Compound, Space group, Theory, Result
V15Au, Pmmm, DFT (r2SCAN), volume of the unit cell (16 atoms) 218.1 Å³
GaInO3, No. 148, DFT (PBEsol), volume of the unit cell (hexagonal axes) 336.0 Å³; number of atoms in the cell 30
ZnIn2GeO6, No. 187, DFT (PBE), volume of the unit cell (10 atoms) 124.8 Å³
Hf4ZnGaC2, No. 187, SevenNet-0 (machine-learned potential), volume of the unit cell (8 atoms) 133.4 Å³
Mg2Ti3F15, No. 10, DFT (r2SCAN), volume of the unit cell 299.8 Å³; number of formula units Z 1
rubidium auride, No. 221, DFT (LDA), volume of the unit cell 56.60 Å³; number of atoms in the cell 2
Sc2InAlN4, R-3m, DFT (PBE), volume of the unit cell (hexagonal axes) 268.1 Å³; number of formula units Z 3; volume per atom 11.17 Å³
YGaO3, No. 155, DFT (PBE), "volume of the unit cell (hexagonal axes, 30 atoms) 372.1 Å³"
CsCaInBr6, No. 149, r2SCAN+rVV10, volume of the unit cell 357.0 Å³; number of atoms in the cell 9
K3(BH4)H2, No. 156, DFT (PBE), volume of the unit cell (10 atoms) 171.7 Å³
TaV2C2, No. 166, DFT (r2SCAN), "volume of the unit cell (hexagonal axes, 15 atoms) 166.1 Å³"
YScInN3, No. 44, PET-OMAD-S (machine-learned potential), volume of the unit cell 152.3 Å³; number of formula units Z 2
Cs3Ta2BiO9, P-3m1, DFT (r2SCAN), volume of the unit cell (15 atoms) 217.8 Å³
κ-aluminum trifluoride, -, DFT (r2SCAN), volume of the unit cell 474.8 Å³; number of formula units Z 10
ZnSe, Cmc21, DFT (r2SCAN), volume of the unit cell (Z = 4) 182.1 Å³
C2HgN2O2, No. 64, HSE06+D3, volume of the unit cell 449.7 Å³; number of formula units Z 4; volume per atom 16.06 Å³
InPbTe, No. 166, DFT (LDA), "volume of the unit cell (hexagonal axes, 18 atoms) 638.3 Å³"
Cs2CeAc2S6, No. 12, r2SCAN+rVV10, volume of the unit cell 787.4 Å³; number of atoms in the cell 22
CaPtO3, Cmcm, DFT (r2SCAN), volume of the unit cell (Z = 4) 228.4 Å³
Ba15O14, R-3m, optB86b-vdW, "volume of the unit cell (hexagonal axes, 87 atoms) 1924 Å³"
LiGaO2, Pna21, DFT (PBE), volume of the unit cell 178.7 Å³; number of formula units Z 4; volume per atom 11.17 Å³
BAs, P63mc, HSE06+D3, volume of the unit cell (Z = 6) 158.0 Å³
calcium squarate, No. 141, DFT (r2SCAN), volume of the unit cell 486.0 Å³; number of formula units Z 4; volume per atom 13.50 Å³
RbYOSe, Pmm2, DFT (PBEsol), volume of the unit cell 117.9 Å³; number of atoms in the cell 4